Calculated properties

Ti5MoAl2C4 in #156 by PBEsol → unit-cell volume (12 atoms) 147.4 Å³, volume per atom 12.28 Å³
Eu6TeO12 in #148 by r²SCAN → unit-cell volume (hexagonal axes, Z = 3) 819.7 Å³, volume per atom 14.38 Å³
HfSnO4 in #115 by PET-MAD-S 1.6 (machine-learned potential) → unit-cell volume (Z = 1) 67.99 Å³, volume per atom 11.33 Å³
YScO3 in #161 by PBEsol → unit-cell volume (hexagonal axes) 380.0 Å³, number of formula units Z 6